crystal  symmetry  system  method  remark  result
Sr2GeSe4  Ama2  Se on Ge's site  r2SCAN+rVV10 with HSE06 band edges  -  E(2−/−) - E$_{VBM}$ 1.87 eV; E$_{CBM}$ - E(2−/−) 0.83 eV
monoclinic Sr$_{2}$Ge$_{2}$Se$_{5}$  P2$_{1}$/c  substitutional Sb impurity at the Se site, atomic position 4e: 0.1, 0.09, 0.94  r2SCAN+rVV10 with HSE06 band edges  -  E(0/+) - E$_{VBM}$ 1.15 eV; E$_{CBM}$ - E(0/+) 1.00 eV; E(−/0) - E$_{VBM}$ 1.20 eV; E$_{CBM}$ - E(−/0) 0.95 eV
tetragonal Ga$_{2}$TeS$_{4}$  I4/m  S vacancy  HSE  -  E(0/2+) - E$_{VBM}$ 0.53 eV; E$_{CBM}$ - E(0/2+) 2.06 eV; E(−/0) - E$_{VBM}$ 1.04 eV; E$_{CBM}$ - E(−/0) 1.55 eV
ullmannite-type IrSbSe  -  Se vacancy  r2SCAN with HSE06 band edges  further charges may be stable  E(+/2+) - E$_{VBM}$ 0.49 eV; E$_{CBM}$ - E(+/2+) 1.42 eV; E(0/+) - E$_{VBM}$ 0.58 eV; E$_{CBM}$ - E(0/+) 1.32 eV; E(−/0) - E$_{VBM}$ 1.57 eV; E$_{CBM}$ - E(−/0) 0.34 eV
orthorhombic AgBiSCl$_{2}$  Cmcm  Cl vacancy  r2SCAN with HSE06 band edges  further charges may be stable  E(−/+) - E$_{VBM}$ 1.66 eV; E$_{CBM}$ - E(−/+) 0.30 eV
MgTe2O5  Pbcn  interstitial Mg  HSE  further charges may be stable  E(0/2+) - E$_{VBM}$ 2.05 eV; E$_{CBM}$ - E(0/2+) 1.32 eV
ScSbSe3  R3m  interstitial Sb  r2SCAN+rVV10 with HSE06 band edges  further charges may be stable  E(2−/−) - E$_{VBM}$ 0.75 eV; E$_{CBM}$ - E(2−/−) 0.49 eV
γ-Si$_{3}$N$_{4}$  Fd-3m  interstitial Si  r2SCAN with HSE06 band edges  -  E(2+/4+) - E$_{VBM}$ 2.31 eV; E$_{CBM}$ - E(2+/4+) 2.44 eV; E(0/2+) - E$_{VBM}$ 3.87 eV; E$_{CBM}$ - E(0/2+) 0.88 eV; E(2−/0) - E$_{VBM}$ 4.54 eV; E$_{CBM}$ - E(2−/0) 0.21 eV
baddeleyite-type HfO$_{2}$  -  complex of a substitutional S impurity at the O site and a substitutional Ca impurity at the Hf site  PBE0  Ca_Hf–S_O(+4) may not be converged  E(2+/4+) - E$_{VBM}$ 1.79 eV
K2Sn(NH2)6  R-3  H vacancy, site 18f at 0.04 0.76 0.3  HSE  -  E(0/+) - E$_{VBM}$ 2.15 eV; E$_{CBM}$ - E(0/+) 1.69 eV; E(−/0) - E$_{VBM}$ 2.79 eV; E$_{CBM}$ - E(−/0) 1.05 eV
4H-SiC  -  complex of a H interstitial and a substitutional Sc impurity at the Si site  r²SCAN  -  E(2−/0) - E$_{VBM}$ 2.16 eV
HfZrO$_{4}$  Pc  complex of a substitutional Si impurity at the Hf site and a substitutional F impurity at the O site, chemically ordered alloy  r²SCAN  some electrons of F_O–Si_Hf(-3) may be the host's own; some electrons of F_O–Si_Hf(-5) may be the host's own; F_O–Si_Hf(-5) may not be converged  E(5−/3−) - E$_{VBM}$ 4.70 eV
orthorhombic Zn$_{2}$GaO$_{2}$N  Cmc2$_{1}$  substitutional C impurity at the O site  HSE  further charges may be stable  E(2+/4+) - E$_{VBM}$ 0.70 eV; E$_{CBM}$ - E(2+/4+) 1.93 eV; E(0/2+) - E$_{VBM}$ 1.54 eV; E$_{CBM}$ - E(0/2+) 1.09 eV; E(−/0) - E$_{VBM}$ 1.89 eV; E$_{CBM}$ - E(−/0) 0.75 eV
orthorhombic Sr$_{2}$GaAlSe$_{5}$  Cmc2$_{1}$  Ga-on-Al antisite  DD-RSH-CAM  -  E(0/+) - E$_{VBM}$ 0.34 eV; E$_{CBM}$ - E(0/+) 2.32 eV; E(−/0) - E$_{VBM}$ 2.33 eV; E$_{CBM}$ - E(−/0) 0.32 eV; E(2−/−) - E$_{VBM}$ 2.61 eV; E$_{CBM}$ - E(2−/−) 0.04 eV
MgIn2SnAs4  I-42m  O on As's site  r2SCAN+rVV10 with HSE06 band edges  -  E(−/+) - E$_{VBM}$ 0.68 eV; E$_{CBM}$ - E(−/+) 0.24 eV
non-crystalline Al$_{0.4286}$N$_{0.1429}$O$_{0.4286}$  -  substitutional P impurity at the Al site, average over sites  HSE  this method failed its lab check in oxides; a learned potential made the glass  E(+/2+) - E$_{VBM}$ 3.43 eV; E$_{CBM}$ - E(+/2+) 1.14 eV; E(0/+) - E$_{VBM}$ 1.94 eV; E$_{CBM}$ - E(0/+) 2.63 eV; E(0/2+) - E$_{VBM}$ 2.69 eV; E$_{CBM}$ - E(0/2+) 1.88 eV
AgBSe2  I-42d  B vacancy  r2SCAN with HSE06 band edges  -  E(2−/−) - E$_{VBM}$ 0.84 eV; E$_{CBM}$ - E(2−/−) 1.78 eV; E(3−/2−) - E$_{VBM}$ 0.90 eV; E$_{CBM}$ - E(3−/2−) 1.72 eV
orthorhombic Ba$_{2}$OSe  Pmn2$_{1}$  Ba vacancy, Wyckoff position 2a (0, 0.07, 0)  r2SCAN+rVV10 with HSE06 band edges  -  E(0/2+) - E$_{VBM}$ 0.34 eV; E$_{CBM}$ - E(0/2+) 2.56 eV; E(2−/−) - E$_{VBM}$ 0.98 eV; E$_{CBM}$ - E(2−/−) 1.92 eV
MgMo3S4  P-1  Mo vacancy, site 2i at 0.46 0.1 0.77  HSE  further charges may be stable  E(−/0) - E$_{VBM}$ 0.63 eV; E$_{CBM}$ - E(−/0) 1.26 eV; E(2−/−) - E$_{VBM}$ 1.37 eV; E$_{CBM}$ - E(2−/−) 0.52 eV
CdZn4Se5  R3m  Cd vacancy  r2SCAN with HSE06 band edges  further charges may be stable  E(2−/−) - E$_{VBM}$ 1.11 eV; E$_{CBM}$ - E(2−/−) 0.79 eV
triclinic Sr$_{2}$Sc$_{2}$(B$_{2}$O$_{5}$)(BO$_{3}$)$_{2}$  P-1  Sr vacancy  DD-RSH-CAM  further charges may be stable  E(−/0) - E$_{VBM}$ 1.62 eV; E$_{CBM}$ - E(−/0) 7.08 eV; E(2−/−) - E$_{VBM}$ 2.88 eV; E$_{CBM}$ - E(2−/−) 5.83 eV
triclinic Mg$_{4}$ZrN$_{4}$  P-1  interstitial Zr  DD-RSH-CAM  -  E(3+/4+) - E$_{VBM}$ 1.93 eV; E$_{CBM}$ - E(3+/4+) 0.92 eV
orthorhombic MgZn$_{2}$S$_{3}$  Imm2  H interstitial  DD-RSH-CAM  -  E(−/+) - E$_{VBM}$ 2.73 eV; E$_{CBM}$ - E(−/+) 1.79 eV
hexagonal Sr$_{3}$Ta$_{6}$Si$_{4}$O$_{26}$  P-62m  substitutional Fe impurity at the Ta site  r2SCAN with HSE06 band edges  further charges may be stable  E(0/2+) - E$_{VBM}$ 1.01 eV; E$_{CBM}$ - E(0/2+) 3.70 eV; E(−/0) - E$_{VBM}$ 1.75 eV; E$_{CBM}$ - E(−/0) 2.95 eV; E(2−/−) - E$_{VBM}$ 2.00 eV; E$_{CBM}$ - E(2−/−) 2.71 eV